Computed values

[PET-OMat-S+D3(BJ) (machine-learned potential)] In2Al3AsSb4 (Cm): cell volume = 598.2 Å³, number of formula units Z = 2
[PBEsol] In2Au (Fm-3m): cell volume (12 atoms) = 279.3 Å³
[r²SCAN] Al2GaIn2As5 (Imm2): cell volume (20 atoms) = 499.0 Å³
[r²SCAN] Ag3Ca3SiP2 (P-62m): cell volume = 180.2 Å³, number of atoms in the cell = 9